DFT-r2SCAN run on monoclinic MgLa₂TiO₆ [C2/m] finished: cell volume V = 242.8 Å³, number of atoms in the cell = 20